DFT results

According to r2SCAN+rVV10, LaTeCl (space group Pmmn) has a mean atomic volume of 37.2 A^3/atom.
According to r2SCAN, U2BN2 (space group Cmcm) has a mean atomic volume of 12.9 A^3/atom.